DFT results

We ran r2SCAN+rVV10 on ZnMnIn4S8 (Cm) and found that its mean Mn spin moment together with the spin it induces in its surroundings is 5 μB. When TlAg2OsCl8 (P-1, triclinic) is calculated with r2SCAN+rVV10, the mean Os spin moment together with the spin it induces in its surroundings is 3 μB. When CuCdPdO4 (Imma) is calculated with r2SCAN+U, the mean Cu spin moment together with the spin it induces in its surroundings is 1 μB.